{"formula": "rocksalt zinc oxide", "sg": "Fm-3m", "xc": "SevenNet-0 (machine-learned potential)", "volume of the conventional unit cell (8 atoms) [Å³]": 81.47, "volume per atom [Å³]": 10.18}
{"formula": "C10H16B2Cl6P2", "sg": "Cmc21", "xc": "r2SCAN+rVV10", "cell volume V [Å³]": 1858, "number of atoms in the cell": 144}
{"formula": "SrAs2", "sg": "P21/m", "xc": "r2SCAN+rVV10", "conventional cell volume [Å³]": 152.9, "number of atoms in the cell": 6, "volume per atom [Å³]": 25.49}
{"formula": "cubic double perovskite strontium aluminum tantalate", "xc": "DFT-r2SCAN", "volume of the unit cell [Å³]": 473.5, "number of atoms in the cell": 40}
{"formula": "HfNbSi2C4", "sg": "P3m1", "xc": "DFT-r2SCAN", "volume of the unit cell (8 atoms) [Å³]": 101.4}
{"formula": "In2GaAlP4", "sg": "Cm", "xc": "DFT-PBEsol", "unit-cell volume [Å³]": 362.8, "number of formula units Z": 2}
{"formula": "Ni2W2Si3Ge", "sg": "P4mm", "xc": "GAM", "cell volume (8 atoms) [Å³]": 100.4, "volume per atom [Å³]": 12.55}
{"formula": "ScMgRuAu", "sg": "F-43m", "xc": "DFT-PBEsol", "unit-cell volume (Z = 4) [Å³]": 261.6}